First-principles data

Q: What does r2SCAN give for cubic Fe8N7 (space group #216)?
A: The magnetic moment is 0.00 μB per formula unit.

Q: What does r2SCAN give for rhombohedral Ta3SnC2S2 (space group #166)?
A: The magnetic moment is 0.00 μB/formula unit.

Q: What does r2SCAN+rVV10 give for rhombohedral MnMoCl6 (space group #148)?
A: The net magnetic moment is 3.00 μB/formula unit.

Q: What does r2SCAN give for orthorhombic TiNi14Si (space group #38) (remark: the magnetic order is undecided)?
A: The M_tot is 0.00 μB per formula unit.

Q: What does r2SCAN give for orthorhombic SrLaNiSn (space group #62) (remark: the magnetic order is undecided)?
A: The total magnetic moment is 0.39 μB per formula unit.

Q: What does r2SCAN give for monoclinic RbNaMoO4 (space group #4)?
A: The total spin moment is 0.00 μB per formula unit.

Task: estimate the r2SCAN result for LiDySe2 (space group R-3m) (remark: other calculations of this phase find no net moment).
Answer: M_tot 4.99 μB per formula unit

Q: What does r2SCAN give for hexagonal Mn2V3O8 (space group #186)?
A: The magnetic moment is 0.00 μB/formula unit.

Q: What does r2SCAN give for MnSn4TeSe4 (space group I4/m) (remark: another spin order may be lower)?
A: The total magnetic moment is 5.0 μB/formula unit.

Task: estimate the r2SCAN result for orthorhombic Li3WO3N (space group #31).
Answer: total magnetic moment 0.00 μB per formula unit

Q: What does r2SCAN give for orthorhombic PrPd2Cu2Ag (space group #44) (remark: 4f moments left out)?
A: The net magnetic moment is 0.00 μB per formula unit.

Q: What does PBEsol give for cubic perovskite strontium cobaltite?
A: The total magnetic moment is 2.40 μB/formula unit.